DFT results

We ran r2SCAN with spin-orbit coupling on zinc-blende ZnTe (on the r2SCAN+rVV10 structure) (remark: by independent particles and with the shift to HSE06's gap, at long wavelengths) and found that its RI is 2.73 and its optical anisotropy Δn is 0.000. In experiments on it, the refractive index is 2.72 (zincblende, at 2870 nm).

We ran r2SCAN+rVV10 on cubic Cs(110) deposited on hexagonal BeO(112̄0) and found that its shortest interatomic distance across the interface is 3.41 Å and its interface dipole potential step ΔV is 0.42 eV.

When Cl_O in O₉Sr₃W₂ (C2/c) (site 8f at 0.16 0.01 0.41, in the growth that favours it most) is calculated with r2SCAN with HSE06 band edges (remark: further charges may be stable), the charge-state +1 formation energy (E_F at the VB maximum) is -1.09 eV and the charge-state 0 formation energy (E_F at the VB maximum) is 2.38 eV.

When CuPbSe₃Y (Cmcm) is calculated with r2SCAN shifted to the HSE06 gap+SOC, the theoretical excess of the optical onset over the energy gap is 0.27 eV, the direct absorption onset at α = 10 μm⁻¹ is 2.24 eV, the α_direct at λ = 589 nm is 4.2 per μm and the photovoltaic efficiency limit of a 0.5 μm film from direct optical transitions is 19.2 %.